Calculated properties

Ta2Pd in Fmmm
functional: r²SCAN
Ta 5d contribution to N(E_F) in states per eV per Ta atom: 0.82
Pd 4d contribution to N(E_F) in states per eV per Pd atom: 0.24

NiPt2Au in R-3m
functional: r²SCAN
Ni 3d contribution to N(E_F) in states per eV per Ni atom: 0.48
Pt 5d contribution to N(E_F) in states per eV per Pt atom: 0.57
Au 5d contribution to N(E_F) in states per eV per Au atom: 0.10

La4CoSi in P-1
functional: r²SCAN
La 5d contribution to N(E_F) in states per eV per La atom: 0.73
La 4f contribution to N(E_F) in states per eV per La atom: 0.074
Co 3d contribution to N(E_F) in states per eV per Co atom: 0.65
Si 3p contribution to N(E_F) in states per eV per Si atom: 0.24

Zr2CoAl3 in P63/mmc
functional: r²SCAN
Zr 4d contribution to N(E_F) in states per eV per Zr atom: 0.70
Co 3d contribution to N(E_F) in states per eV per Co atom: 0.51
Al 3p contribution to N(E_F) in states per eV per Al atom: 0.11